FePt4Ag (space group P4/mmm); r²SCAN; shear modulus 67.7 GPa; Young's modulus 184 GPa; Poisson ratio 0.36; density 17.3 g/cm³; hydrostatic bulk modulus 213 GPa; universal anisotropy index 0.92
orthorhombic Cu3Cs5I2Cl6 (space group Cmcm, orthorhombic); r²SCAN+rVV10 shifted to the HSE06 gap; refractive index at 589 nm (along a) 1.82; refractive index at 589 nm (along b) 1.85; refractive index at 589 nm (along c) 1.85
Heusler AlTiZr2; HSE06; density of states within about 0.2 eV of the Fermi level 0.545 states/eV per atom; spin polarisation near the Fermi level -45.70 %; largest spin moment on one atom 1.874 μB
Co (space group Im-3m); LDA; net magnetic moment 1.6 μB/atom; vs expt.: saturation moment per atom 1.41 μB (bcc)
WPt5 (space group P-62m); r²SCAN; interband ε2 (0.5 eV) 128; interband ε2 (0.75 eV) 70; interband ε2 (1 eV) 64; interband ε2 (1.25 eV) 38; interband ε2 (1.5 eV) 34; interband ε2 (2 eV) 34
monoclinic Ga4InAgTe8 (space group C2, monoclinic), p-type transport; HSE06+SOC; Seebeck coefficient at 300 K (doping 1e+18 per cm³) 388 μV/K; Seebeck coefficient at 300 K (doping 1e+19 per cm³) 216 μV/K; Seebeck coefficient at 300 K (doping 1e+20 per cm³) 115 μV/K; Seebeck coefficient at 300 K (doping 1e+21 per cm³) 36 μV/K
orthorhombic Bi4YLa3 (space group Cmmm, orthorhombic), shear strain of +2.25% between the [100] and [001] directions; PET-OMat-S (machine-learned potential); lowest optical phonon at the zone centre (negative if imaginary) 43.44 cm⁻¹
cubic GaAuNi2 (space group Fm-3m, cubic); GGA-PBEsol; density of states within about 0.2 eV of the Fermi level 0.574 states/eV per atom; mean Fermi velocity 5.476 10⁵ m/s
InSiS3 (space group P-31m); r²SCAN+rVV10; shear modulus 20.0 GPa; Young's modulus 50.6 GPa; Poisson ratio 0.27; density 3.63 g/cm³; hydrostatic bulk modulus 26.8 GPa; universal anisotropy index 6.5
(C6H4O2)(C6I2F4) (space group P-1); r²SCAN+rVV10; mean electron effective mass 3.80 m_e
orthorhombic Li2GeSe3 (space group Imm2, orthorhombic); PET-MAD-S 1.6+D3(BJ) (machine-learned potential) (remark: without LO-TO splitting); highest zone-center phonon frequency 381 cm-1
hexagonal RhIr (space group P-6m2, hexagonal); GGA-PBEsol (remark: without LO-TO splitting); highest zone-center phonon frequency 231 cm-1